Computed values

Ge1 Se4 Sr2 (Ama2) by the study of doping limits (r2SCAN+rVV10, against HSE06's band edges) -> n-type doping limit (E_CBM − EF) 0.77 eV